Simulation summary

monoclinic TiWN$_{4}$H$_{2}$ (space group Pm) | r2SCAN+rVV10 | net moment: 0.0 μB per atom
orthorhombic La$_{2}$NiS$_{4}$ (space group Fmmm) | LDA (remark: doubtful: it includes the strain energy of another functional's geometry) | energy of formation: -1.7 eV per atom